Computed values

beta-NbPd3 (space group Pmmn) was studied in r²SCAN, where its Bader partial charge averaged over Nb sites equals 1.50 e and its Bader partial charge averaged over Pd sites equals -0.50 e.